DFT results

DFT (PBEsol) predicts that Ba₄Po₃Te (Pm3̄m, cubic) has a unit cell volume of 350.2 Å³ and a number of formula units Z of 1.
DFT (PBEsol) gives dilead trioxide (P2₁/c, monoclinic) a unit cell volume of 308.6 Å³ and a number of formula units Z of 4.
r²SCAN+rVV10 gives PdTe3Se2 (P-3m1) a unit cell volume (6 atoms) of 154.0 Å³ and a volume per atom of 25.66 Å³.
SevenNet-0 (machine-learned potential) gives Cd3SSeTe (Cm) a unit cell volume (12 atoms) of 366.8 Å³.
DFT (PBE) gives Nb₄VSi (P4/mcc, tetragonal) a unit cell volume (12 atoms) of 203.3 Å³.
Stillinger-Weber (force field) gives Zn₅SeS₃Te (Cm, monoclinic) a unit cell volume of 446.3 Å³ and a number of formula units Z of 2.
r²SCAN+D3(BJ)-ATM+SOC gives Rb2ThBr2I4 (C2/m) a unit cell volume (Z = 2) of 783.0 Å³.
DFT (r2SCAN) gives α-Bi2O3 (P21/c) a unit cell volume (20 atoms) of 334.0 Å³ and a volume per atom of 16.70 Å³.